Computed values

crystal, space group, system, method, remark, result
orthorhombic CsBaPS4, Pnma, conduction electrons, r2SCAN with spin–orbit coupling, -, Seebeck coefficient at 300 K (doping 1e+18 per cm³) -443 μV/K; Seebeck coefficient at 300 K (doping 1e+19 per cm³) -250 μV/K; Seebeck coefficient at 300 K (doping 1e+20 per cm³) -94 μV/K; Seebeck coefficient at 300 K (doping 1e+21 per cm³) -22 μV/K
orthorhombic Ag2SnTeSe2, Cmc21, -, r2SCAN with spin–orbit coupling, "The undoped crystal's own electrons and holes change the coefficient by 10 μV/K or more up to 10¹⁸ per cm³ at 300 K, up to 10¹⁹ at 600 K and up to 10²⁰ at 900 K, and the second set's often at heavier doping and lower temperature too. Those values, of which some even have their sign reversed, hang on the gap, and on giving electrons and holes the same relaxation time. r2SCAN usually makes a gap too narrow. HSE06 gives these bands a gap of 0.63 eV", "undoped Seebeck coefficient (a, 300 K) -301 μV/K; undoped Seebeck coefficient (a, 600 K) -179 μV/K; undoped Seebeck coefficient (a, 900 K) -151 μV/K; undoped Seebeck coefficient (b, 300 K) -244 μV/K; undoped Seebeck coefficient (b, 600 K) -129 μV/K; undoped Seebeck coefficient (b, 900 K) -94 μV/K"
Li2PbTeO6, R3, -, r2SCAN shifted to the HSE06 gap, -, calculated onset above band gap 0.36 eV; onset of direct absorption at 10 per μm 3.53 eV; direct absorption at 589 nm 0.00 per μm; efficiency of an ideal solar cell 0.5 μm thick by direct absorption 6.7 %
trigonal molybdenum sulfoselenide, P-3m1, -, r2SCAN+rVV10, -, bulk modulus 51 GPa